First-principles data

- spinel cadmium indate (Fd3̄m, cubic): PBEsol, with HSE06's band energies acoustic-mode share of the resistance to electron transport, to the nearest 5 percent 0.00 %, momentum relaxation time τ_m of electrons 51 fs, electron mobility μ_e along the most favorable axis, from full electron–phonon matrix elements 380 cm²/Vs, magnitude of the Seebeck coefficient at an electron concentration of 10¹⁸ cm⁻³ in that model 260 μV/K, m*_DOS (electrons, HSE06 bands) 0.23 m_e, product of the electron mobility and the 3/2 power of the relative DOS effective mass 41 cm²/Vs